Computed values

Al2BiSb in I-42d, temperature: 300 | GGA-PBEsol | largest principal value of the PBEsol BTE lattice thermal conductivity tensor at 300 K 13.21 W/mK | PBEsol-BTE mean phonon thermal conductivity at 300 K neglecting phonon-isotope scattering 12.62 W/mK | 4ph share of the total scattering rate of heat-carrying phonons in a PBEsol phonon BTE calculation at 300 K 17.3 % | PBEsol BTE phonon MFP at 50% thermal conductivity accumulation at 300 K 301.8 nm | κ$_L$ along a at 300 K (PBEsol, phonon BTE) 13.21 W/mK | PBEsol phonon thermal conductivity in the b direction at 300 K from Boltzmann transport theory 13.21 W/mK